Simulation summary

At the r²SCAN level, discandium trisulfide (Fddd, No. 70) shows an equilibrium crystal shape (ECS) elongation of 1.06, a flatness of the equilibrium crystal shape of 1.12, a dominant facet family's share of the equilibrium crystal shape (ECS) area of 51 %, an average surface energy of the equilibrium crystal shape of 0.57 J/m^2, an E_f of a 5 nm nanoparticle of -2.089 eV per atom and a particle sphericity from the Wulff construction of 0.83. According to r²SCAN+rVV10, C7H11N3O3 (P-1, No. 2) has an E(VB) − E(VB−1) of 0.06 eV. According to SevenNet-l3i5 (machine-learned potential), Sr2SiF8 (C2/m) (remark: without LO-TO splitting) has a highest Γ-point phonon frequency of 791 1/cm. According to r²SCAN, SrAu4Cd2 (I4/mmm, No. 139) has a 11 component of the elastic stiffness tensor in Voigt notation of 133 GPa, a 12 component of the elastic stiffness tensor in Voigt notation of 75.9 GPa, a 13 component of the elastic stiffness tensor in Voigt notation of 58.1 GPa, a 33 component of the elastic stiffness tensor in Voigt notation of 136 GPa, a 44 component of the elastic stiffness tensor in Voigt notation of 17.4 GPa and a 66 component of the elastic stiffness tensor in Voigt notation of 23.1 GPa. According to r²SCAN, Zr3CoZn (C2/m, No. 12) has a product of resistivity and electron mean free path along the least favourable axis of 27.3 ×10⁻¹⁶ Ω m². According to PET-OMat-S (machine-learned potential), Au4Li (I4/mmm, No. 139) has a lowest optical-branch frequency at the BZ center (negative for an imaginary mode) of 38.72 1/cm. At the r²SCAN level, La3Zn9Ga2 (Immm, No. 71) shows a 11 component of the elastic stiffness tensor in Voigt notation of 130 GPa, a 12 component of the elastic stiffness tensor in Voigt notation of 58.2 GPa, a 13 component of the elastic stiffness tensor in Voigt notation of 28.1 GPa, a 22 component of the elastic stiffness tensor in Voigt notation of 81.0 GPa, a 23 component of the elastic stiffness tensor in Voigt notation of 64.4 GPa and a 33 component of the elastic stiffness tensor in Voigt notation of 115 GPa. According to r²SCAN, La2NbPt3Ge4 (P-4m2, No. 115) has a DOS at the Fermi level of 0.36 per eV per atom.